First-principles data

We ran MS2 on TiAuIn2 (space group P4/mmm, #123) and found that its conventional cell volume (Z = 1) is 74.81 Å³.
We ran r²SCAN on Ti2PtAl3 (space group R-3m, #166) and found that its unit cell volume (hexagonal axes, 18 atoms) is 280.4 Å³.
We ran r²SCAN on BaAcFe2O5 (space group P4/mmm) and found that its cell volume V (Z = 1) is 125.2 Å³ and its volume per atom is 13.91 Å³.
We ran r2SCAN+rVV10 on K3AcPu2Te6 (space group C2/m, #12) and found that its unit-cell volume (Z = 2) is 912.2 Å³.